GW (G0W0 from PBE) run on Zn3CaO4 [P3m1, No. 156] finished: theoretical direct band gap = 2.373 eV
r²SCAN+rVV10 run on BiLa2I2 [P-3m1, No. 164] finished: enthalpy of formation = -1.53 eV atom⁻¹
r²SCAN run on Bi4Ti3Gd [Fmmm, No. 69] finished: enthalpy of formation = -0.48 eV atom⁻¹
r²SCAN run on Rb2SnC2O6 [R-3m, No. 166] finished: mass per unit volume = 3.94 g cm⁻³, atomisation energy per atom = 4.99 eV atom⁻¹
r²SCAN run on YbAg5 [P63mc] finished: rigidity modulus = 21 GPa, Young's modulus = 58 GPa
r²SCAN+U run on CrKCl3 [I4/mcm, No. 140] finished: mass per unit volume = 2.64 g cm⁻³, energy relative to competing phases = 16 meV per atom, density of states at the Fermi level = 0.03 per eV per atom
r²SCAN run on NiCo2 [Pnma, No. 62] finished: maximum local moment m_max = 1.96 μB, spontaneous magnetization = 1.60 T, abs(P(E_F)) = 60 %, E(lowest non-FM order) − E(FM) = 141 meV per magnetic atom
r²SCAN run on CaCsH3 [P63/mmc, No. 194] finished: total magnetic moment per atom = 0.00 μB per atom